Simulation summary

| Compound | Symmetry | Case | Functional | Remark | Result |
|---|---|---|---|---|---|
| Al3GaO4 | P1 | -1.2% uniaxial strain along [001] | PBEsol | - | static dielectric constant 7.3 |
| Tm5Pt4 | Pnma, orthorhombic | - | r2SCAN | - | volume 21.8 Å³/atom |
| amorphous 57Ta2O5-43Bi2O3 (mol%) | - | - | r2SCAN+rVV10 | a learned potential made the glass | mean Born charge (Bi) 4.42 e; mean Born charge (O) -2.59 e; mean Born charge (Ta) 6.05 e |
| Tl2Cu(SeO3)2 | C2/m | - | r2SCAN+rVV10 | - | energy above hull 33 meV/atom; cohesive energy 3.70 eV/atom; density 6.43 g/cm³; formation energy with spin-orbit coupling -0.823 eV/atom |
| MnIrCoAl | P4/nmm, tetragonal | under uniaxial strain of +2.4% in the [001] direction, other dimensions fixed | r2SCAN | - | magnetic moment 1.21 μB/atom |
| NdCd (100)/Sr2Nb2O7 (010) | - | - | r2SCAN+rVV10 | - | shortest distance across 2.22 Å; interface dipole -0.66 eV |
| SrIr2In5 | Immm | - | r2SCAN | - | formation energy -0.39 eV/atom |
| K3AcNp2Te6 | C2/m | - | r2SCAN+rVV10 | - | nearest neighbours (Np–Te) 3.19 Å; nearest neighbours (Ac–Te) 3.31 Å; nearest neighbours (K–Te) 3.45 Å |